Computed values

KTlI₂ (space group R3m) by r²SCAN (remark: without LO-TO splitting) -> highest optical phonon frequency at Γ 110 cm-1
V₂Fe₃Pt₃ (space group Pmmm) by BLYP (remark: doubtful) -> magnetic moment 0.45 Bohr magnetons per atom
Ti6CuSe2 (space group P-62m) by r²SCAN -> bulk modulus K 140 GPa
HfTa2Ru3 (space group P4/mmm) by r²SCAN -> volume per atom 16.1 Å³ per atom